DFT results

Formula & Symmetry & Theory & Result \\
\hline
NiCo$_{3}$Te$_{8}$ & R$\bar{3}$m & r2SCAN+rVV10 & reflectance (λ = 450 nm) 41 %; reflectance (λ = 550 nm) 48 %; reflectance (λ = 633 nm) 48 %; reflectance (λ = 650 nm) 47 % \\
GdY$_{2}$Sc$_{3}$O$_{6}$(O$_{2}$)$_{3}$ & P1 & r²SCAN & calculated density 5.16 g/cm^3; signed distance to the hull of all other phases (positive above) 74 meV per atom; E$_{coh}$ 6.37 eV atom⁻¹ \\